{"compound": "Y2S2Te", "space_group": "No. 164", "method": "PBEsol on HSE06 bands with spin–orbit coupling", "directionally averaged electron mobility at 300 K [cm² V⁻¹ s⁻¹]": 36.38, "μe,ab (300 K) [cm² V⁻¹ s⁻¹]": 39.56, "μn (∥ c, T = 300 K) [cm² V⁻¹ s⁻¹]": 30.04, "300 K hole mobility μp, avg. over crystal directions [cm² V⁻¹ s⁻¹]": 55.78, "basal-plane μp at 300 K [cm² V⁻¹ s⁻¹]": 55.29, "hole mobility along the c axis at 300 K [cm² V⁻¹ s⁻¹]": 56.77}